## Ga₂ZnGeN₄ (space group I-42m, tetragonal)
r2SCAN meta-GGA results
unit-cell volume: 181.4 Å³
number of atoms in the cell: 16
volume per atom: 11.34 Å³

## EuB₃O₆ (space group R3, rhombohedral)
r2SCAN meta-GGA results
cell volume V (hexagonal axes): 250.8 Å³
number of formula units Z: 3

## triple perovskite Os₂Ba₃NaO₉
r2SCAN meta-GGA results
unit cell volume (30 atoms): 430.5 Å³

## Ga₂Ir₃Y (space group P6/mmm, hexagonal)
r2SCAN meta-GGA results
unit cell volume (6 atoms): 102.2 Å³

## Ga5P4As (space group Imm2)
GFN1-xTB (tight binding) results
unit cell volume: 455.2 Å³
number of atoms in the cell: 20

## Co₂RhIr₂ (space group Cmcm, orthorhombic)
HISS results
remark: doubtful: the cell isn't fully relaxed
cell volume (20 atoms): 273.0 Å³

## CrNaGeS₄ (space group Pm, monoclinic)
r2SCAN meta-GGA results
volume of the unit cell: 144.2 Å³
number of formula units Z: 1
volume per atom: 20.60 Å³

## Al₄NiRh₂ (space group R-3m, rhombohedral)
GGA-PBEsol results
unit-cell volume (hexagonal axes, Z = 3): 295.8 Å³

## Cd₄N₂BrI (space group R-3m, rhombohedral)
B3LYP+SOC results
volume of the conventional unit cell (hexagonal axes): 499.0 Å³
number of formula units Z: 3

## NiTiMoO6 (space group C2/c)
r²SCAN+U results
volume of the unit cell (36 atoms): 421.9 Å³

## NaTiO(PO4) (space group Cc)
GGA-PBEsol results
volume of the conventional unit cell: 361.9 Å³
number of atoms in the cell: 32

## Cu₃Ca₂SrO₆ (space group C2/m, monoclinic)
r2SCAN meta-GGA results
volume of the conventional unit cell (24 atoms): 291.9 Å³

## BeAl2SiAs4 (space group I-4)
r2SCAN meta-GGA results
unit-cell volume: 333.3 Å³
number of formula units Z: 2

## Ga₂InAlCu₂Ag₂Se₄Te₄ (space group C2, monoclinic)
r2SCAN meta-GGA results
unit-cell volume: 857.8 Å³
number of formula units Z: 2
volume per atom: 26.81 Å³

## GaHf₄C₂ (space group P6₃/mmc, hexagonal)
r2SCAN meta-GGA results
unit cell volume (14 atoms): 227.5 Å³

## GaInYN₃ (space group C2/m, monoclinic)
GGA-PBEsol results
unit cell volume (Z = 4): 295.4 Å³

## Ta₃Mg₅N₈ (space group R-3m, rhombohedral)
r2SCAN meta-GGA results
cell volume V (hexagonal axes, Z = 3): 497.3 Å³
volume per atom: 10.36 Å³

## InNi₂La₂ (space group P4/mbm, tetragonal)
r2SCAN meta-GGA results
cell volume V: 225.4 Å³
number of atoms in the cell: 10
volume per atom: 22.54 Å³

## K₅TeO₆ (space group C2/m, monoclinic)
r2SCAN meta-GGA results
unit cell volume (Z = 2): 418.3 Å³

## Te₂Se (space group R3m, rhombohedral)
HSE06+D3 results
unit cell volume (hexagonal axes): 257.7 Å³
number of formula units Z: 3
volume per atom: 28.63 Å³

## InBi₂O₄F (space group C2/m, monoclinic)
r2SCAN meta-GGA results
cell volume V (16 atoms): 225.1 Å³

## Sc₂STe₂ (space group Cm, monoclinic)
DFT-LDA results
cell volume V: 496.2 Å³
number of atoms in the cell: 20

## Al₃P₂As (space group Imm2, orthorhombic)
PBE+D4 results
volume of the conventional unit cell: 253.2 Å³
number of atoms in the cell: 12
volume per atom: 21.10 Å³

## MoZr₂O₇ (space group C2/c, monoclinic)
r²SCAN+rVV10 results
unit-cell volume (40 atoms): 578.0 Å³

## Fe₂NbMg (space group Fm-3m, cubic)
DFT-LDA results
volume of the unit cell (16 atoms): 206.3 Å³

## NbTa₂N₃ (space group R32, rhombohedral)
rev-vdW-DF2 results
cell volume V (hexagonal axes, 18 atoms): 196.0 Å³

## Bi2AlFeO6 (space group Amm2)
GGA-PBE results
volume of the conventional unit cell: 289.4 Å³
number of atoms in the cell: 20

## TiNbN₂ (space group P4/mmm, tetragonal)
MACE-MPA-0 (machine-learned potential) results
unit cell volume: 41.12 Å³
number of atoms in the cell: 4

## In3GaSb4 (space group I-42m)
r2SCAN meta-GGA results
unit cell volume: 536.4 Å³
number of formula units Z: 2

## Al₃YN₄ (space group Cmc2₁, orthorhombic)
r2SCAN meta-GGA results
unit cell volume: 373.8 Å³
number of formula units Z: 4

## SiO₂ (space group C2, monoclinic)
GGA-PBE results
cell volume V: 419.3 Å³
number of formula units Z: 8
volume per atom: 17.47 Å³

## CrMoV₂ (space group Cmmm, orthorhombic)
HISS results
remark: doubtful: it relaxed to a cell whose proportions differ from the given one's by over 8%
cell volume: 103.6 Å³
number of formula units Z: 2
volume per atom: 12.95 Å³